[PET-OMAD-S (machine-learned potential)] ordered In₀.₅Al₀.₅N (Pmn2₁): mean phonon thermal conductivity κ_ph at a temperature of 300 K = 58.50 W/m·K, average lattice thermal conductivity of the isotopically pure crystal at 300 K = 58.85 W/m·K
[r2SCAN meta-GGA] lead calcium telluride Pb₃CaTe₄ (Cmmm) (remark: doubtful): mean phonon thermal conductivity κ_ph at a temperature of 300 K = 1.022 W/m·K, average lattice thermal conductivity of the isotopically pure crystal at 300 K = 1.024 W/m·K
[PET-OMat-S (machine-learned potential)] strontium magnesium silicide SrMgSi (F4̄3m): mean phonon thermal conductivity κ_ph at a temperature of 300 K = 2.722 W/m·K, average lattice thermal conductivity of the isotopically pure crystal at 300 K = 2.738 W/m·K